Computed values

[r²SCAN with spin–orbit coupling] MgB2C2 [Pnnm], holes: highest power factor over relaxation time (300 K) = 9.9 ×10¹⁰ W/(m K² s), highest power factor over relaxation time (600 K) = 36 ×10¹⁰ W/(m K² s), highest power factor over relaxation time (900 K) = 69 ×10¹⁰ W/(m K² s)
[PBEsol with spin–orbit coupling] D019 MoIr3: superconducting gap = 0.028 meV, London penetration depth = 45 nm, coherence length = 2700 nm, Sommerfeld coefficient with phonon enhancement = 7.5 mJ/(K² mol of formula units), states of both spins at Fermi level = 0.58 per eV per atom, plasma energy = 5.1 eV
[PET-MAD-S 1.6 (machine-learned potential)] Mo4InGeC2 [P-6m2]: elastic constant C44 = 96.82 GPa, Poisson's ratio (Hill average) = 0.295, longitudinal speed of sound in a polycrystal = 5.699 km/s, transverse speed of sound in a polycrystal = 3.073 km/s, elastic Debye temperature = 423.6 K
[GW (G₀W₀@r²SCAN)] CaCu2O3 [Cmmm]: calculated least direct gap = 2.28 eV, quasiparticle weight at valence top = 0.67, quasiparticle weight at conduction bottom = 0.65
[PET-OMat-S (machine-learned potential)] NbPdGe [Pnma]: volume = 16.2 Å³/atom
[r2SCAN meta-GGA] MgMnZrS4 [Imma]: net magnetic moment = 0.00 μB/atom
[DD-RSH-CAM] Zn2SnSe4 [I-4], tin-on-zinc antisite defect, 2c site (0, 0.5, 0.25) (remark: further charges may be stable): transition level above valence band (+2/+1) = 1.46 eV, transition level below conduction band (+2/+1) = 0.68 eV, transition level above valence band (+1/0) = 1.54 eV, transition level below conduction band (+1/0) = 0.60 eV
[r2SCAN meta-GGA] Cs2RbBiF6 [Fm-3m]: mean Bader charge (Cs) = 0.93 e, mean Bader charge (Rb) = 0.90 e, mean Bader charge (Bi) = 2.20 e, mean Bader charge (F) = -0.83 e
[r²SCAN+rVV10] Na2CeBiSe4 [P2/m]: energy above hull = 2 meV/atom, cohesive energy = 3.90 eV/atom, density = 5.49 g/cm³, formation energy with spin-orbit coupling = -1.361 eV/atom
[HSE06 with spin–orbit coupling] BaSr(CO3)2 [C2/c], holes: highest power factor over relaxation time (300 K) = 11 ×10¹⁰ W/(m K² s), highest power factor over relaxation time (600 K) = 17 ×10¹⁰ W/(m K² s), highest power factor over relaxation time (900 K) = 18 ×10¹⁰ W/(m K² s)
[r2SCAN meta-GGA] YIn2Pb [P4/mmm]: shear modulus = 22 GPa, Young's modulus = 58 GPa
[r2SCAN meta-GGA] HfFeSi [Pnma], (100)-oriented surface, Fe termination above Si: work function = 4.41 eV
[r²SCAN+rVV10] RbTlB2Cl8 [P-3]: hole mass (in the ab plane) = 3.2 m_e
[r2SCAN meta-GGA] gadolinium oxyselenide [P-3m1], for T = 600 K: lattice thermal conductivity within one 100 nm grain (a) = 5.2 W/(m K), lattice thermal conductivity within one 100 nm grain (b) = 5.2 W/(m K), lattice thermal conductivity within one 100 nm grain (c) = 3.3 W/(m K)
[DFT (PBEsol)] Pd4Ni [I4/mmm]: net magnetic moment = 0.42 μB/atom
[r2SCAN meta-GGA] Zr5AlSb3 [P6_3/mcm]: field gradient Vzz (Al) = 0.86 ×10²¹ V/m², field gradient's asymmetry (Al) = 0.00, quadrupole coupling size (Al) = 3.04 MHz, highest NQR line (Al) = 0.911 MHz, field gradient Vzz (Sb) = -6.42 ×10²¹ V/m², field gradient's asymmetry (Sb) = 0.37
[HSE06 hybrid DFT] CaCuMgSi2 [I-4m2]: lowest optical phonon at the zone centre (negative if imaginary) = 126.4 cm⁻¹
[PET-OMat-S (machine-learned potential)] Fe9Al7In5 [P1]: volume = 15.4 Å³/atom
[r2SCAN meta-GGA] BaInGa [C2/m], (010) surface, ending in BaInGa over BaInGa: outer atoms move out from slab middle (Ba) = 0.18 Å, outer atoms move out from slab middle (In) = -0.03 Å, outer atoms move out from slab middle (Ga) = -0.09 Å
[HSE06 hybrid DFT] NbCoSn half-Heusler: electronic permittivity = 20.5, refractive index = 4.52, birefringence = 0.000, reflectance below the gap = 0.407, electronic polarisability = 10.8 Å³ per formula unit
[r²SCAN+rVV10] F-43m InP(110) with an I-42d SiO2(100) overlayer: shortest distance across = 1.68 Å
[r2SCAN meta-GGA] TaMn2B4 [Immm]: mean Bader basin volume (Ta) = 10.7 Å³, mean Bader basin volume (Mn) = 9.3 Å³, mean Bader basin volume (B) = 8.1 Å³
[r2SCAN meta-GGA] ScPdPtSn [F-43m]: interband ε2 (3 eV) = 9.7, interband ε2 (5 eV) = 14
[r²SCAN+U+rVV10] NaCuNpCl6 [P-31c]: mean Bader charge (Na) = 0.89 e, mean Bader charge (Cu) = 0.70 e, mean Bader charge (Np) = 2.33 e, mean Bader charge (Cl) = -0.65 e
[r²SCAN with HSE06 band edges] ullmannite-type IrSbSe, iodine atom occupying a selenium lattice site, under the most favorable growth conditions for the defect (remark: further charges may be stable): formation energy with Fermi level at valence band top (charge +1) = 0.81 eV, formation energy with Fermi level at valence band top (charge 0) = 2.67 eV
[B1WC] Mg2HgZnTe4 [Pmm2]: volume = 31.9 Å³/atom
[r2SCAN meta-GGA] CsCdAs [P6_3/mmc]: net magnetic moment = 0.00 μB/atom
[HSE06 hybrid DFT] Cu2AuAsSe4 [I-42m]: calculated band gap = 0.00 eV
[r²SCAN+rVV10] K3In4Br8 [C2/m]: energy above hull = 91 meV/atom, cohesive energy = 2.87 eV/atom, density = 3.65 g/cm³
[HSE06 hybrid DFT] Rb7Au5O2 [Immm] (remark: doubtful: the result may owe much to the strain of another method's geometry): calculated widest gap near the Fermi level = 0.271 eV, calculated gap between filled and empty levels = 0.271 eV
[SevenNet-l3i5 (machine-learned potential)] La2Sc3P4As [Imm2]: shear modulus (Hill average) = 32.55 GPa, Young's modulus (Hill average) = 86.09 GPa, highest zone-centre vibration of the computed cell = 296.7 cm⁻¹, energy of mixing from La5P4As and Sc5P4As in the Immm structure = 96.41 meV/atom, Poisson's ratio (Hill average) = 0.323, longitudinal speed of sound in a polycrystal = 5.256 km/s
[r2SCAN meta-GGA] tungsten diarsenide [C2/m], (100) biaxial strain, ε = -1.2%: reflectance at 589 nm = 45.23 %, refractive index at 589 nm = 4.132, extinction coefficient at 589 nm = 1.960, refractive index at 193 nm = 2.011, extinction coefficient at 193 nm = 3.007